Formula	System	Theory	Remark	Defect formation energy (q = 0) [eV]	Defect formation energy (q = -1) [eV]	Defect formation energy (q = -2) [eV]	Defect formation energy (q = -3) [eV]
Al25Hf12.5O62.5 glass (at.%)	substitutional In impurity at the Hf site, mean over sites, Fermi level at the valence band's top, against tetragonal In and hcp Hf	r2SCAN meta-GGA	the same calculation in HSE06 failed its lab check; a learned potential made the glass	7.43	7.89	12.32	15.59